Computed values

KMnCrCl6 (space group Pc, No. 7) by GGA-PBE => net magnetic moment 0.89 μB per atom
alpha-CdSO4 by rev-vdW-DF2 => net magnetic moment 0.00 μB per atom
Li2Ca(SO4)2 (space group C2/c, No. 15) by r²SCAN => net magnetic moment 0.00 μB per atom
Ti3W2B10 (space group R-3m, No. 166) by GGA-PBE => net magnetic moment 0.00 μB per atom